compound  symmetry  system  method  remark  result
half-Heusler FeTiTe  -  -  r²SCAN  -  mean Bader effective charge Q_B of Fe -0.65 e; mean Bader effective charge Q_B of Ti 1.29 e; mean Bader effective charge Q_B of Te -0.64 e
beta-Si3N4  P63/m  Pb on Si's site  HSE  further charges may be stable  (0/2-) charge transition level above the VBM 3.27 eV; (0/2-) charge transition level below the CBM 2.50 eV
Fr2In2(Te4O10)(TeO3)2  P-1, triclinic  -  r²SCAN  -  V_zz at the Fr nucleus -11.2 ×10²¹ V/m²; η of the EFG at Fr 0.89
C6H10N3O6PZn  P-1, triclinic  hole carriers  HSE06 + SOC  The holes are so heavy that they may hop rather than move in bands, which the calculation assumes  thermopower S with 1e+18 carriers/cm³ at 300 K 735 μV K⁻¹; thermopower S with 1e+19 carriers/cm³ at 300 K 536 μV K⁻¹; thermopower S with 1e+20 carriers/cm³ at 300 K 336 μV K⁻¹; thermopower S with 1e+21 carriers/cm³ at 300 K 122 μV K⁻¹
Li3Ga2  R-3m, rhombohedral  -  r²SCAN  metallic, and in good metals electrons carry most of the heat  electronic thermal conductivity κ_e at 300 K estimated using the Wiedemann-Franz law 59 W/m·K; Pugh's ratio B/G 1.10; longitudinal sound velocity 5.11 km/s; S-wave velocity V_S 3.27 km/s; average acoustic velocity 3.59 km/s; Debye temperature θ_D 435 K; minimum lattice thermal conductivity κ_min 1.1 W/m·K
C13H16N4O5  Cc, monoclinic  -  HSE  -  calculated energy band gap 3.95 eV
La2Co2In  Immm, orthorhombic  -  r²SCAN  -  mean Bader effective charge Q_B of La 1.19 e; mean Bader effective charge Q_B of Co -0.83 e; mean Bader effective charge Q_B of In -0.73 e
KIn2PuCl6  C2, monoclinic  -  r2SCAN+U  -  NN Pu–Cl separation 2.72 Å; NN In–Cl separation 2.89 Å; NN K–Cl separation 3.07 Å
SnHg2STe2  Imm2  -  PET-MAD-S 1.6 (machine-learned potential)  -  mean atomic volume 27.4 Å³ per atom
Co7B3  P63mc  -  r²SCAN  -  V_zz at the B nucleus -0.52 ×10²¹ V/m²; η of the EFG at B 0.23; B quadrupolar coupling constant C_Q (absolute value) 0.508 MHz; highest-frequency B NQR line 0.256 MHz
EuNi5As3  Cmcm, orthorhombic  -  r²SCAN  -  mean atomic volume 14.7 Å³ per atom
CsAmW2O8  C2/c  -  r²SCAN  -  electron DOS mass m_de 11 mₑ; N_C (300 K) 9.5e+20 per cm³; energy difference from the first conduction band to the next with the same spin 0.00 eV; energy of the opposite-spin conduction band minimum above the CBM 1.65 eV; hole density-of-states effective mass 12 mₑ; valence-band effective DOS at 300 K 1e+21 per cm³
TiSe(10-10) (P6_3/mmc) on Pd2Si(10-10) (P-62m)  -  -  r2SCAN+rVV10  -  work of separation 2.11 J/m²; shortest film–substrate distance 2.53 Å; CPD -0.751 eV
ekanite (Ca2ThSi8O20)  -  Al incorporated on the Si sublattice, growth conditions giving the lowest defect formation energy  r2SCAN with HSE06 band edges  -  defect formation energy of the +1 charge state for E_F at the valence band edge 2.40 eV; defect formation energy of the 0 charge state for E_F at the valence band edge 2.14 eV; defect formation energy of the -1 charge state for E_F at the valence band edge 3.74 eV
In2TeO6  P4_2/mnm, tetragonal  -  r²SCAN  -  number of electrons in occupied 5s states per In atom 0.5; barycentre of the filled part of the In 5s band referenced to the valence band edge E_v -5.28 eV; number of electrons in occupied 5p states per In atom 0.7; barycentre of the filled part of the In 5p band referenced to the valence band edge E_v -3.59 eV; number of electrons in occupied 5s states per Te atom 0.7; barycentre of the filled part of the Te 5s band referenced to the valence band edge E_v -9.57 eV
Y12Ni6Te  Im-3, cubic  -  r²SCAN  -  density of states at the Fermi level with spin-orbit coupling 0.91 per eV per atom